formula  symmetry  functional  calculated excess of the least direct gap over the band gap in GLLB-SC [eV]
O₈Se₂TeTi  Ibca, no. 73  GLLB-SC  0.02